DFT results

FrAgMgS₂ [Cmme, No. 67] / r²SCAN+rVV10 / unit cell volume (20 atoms) 549.2 Å³
Cs3CaCr2Br9 [P-3m1] / r²SCAN+U+rVV10 / unit cell volume (Z = 1) 475.8 Å³ / volume per atom 31.72 Å³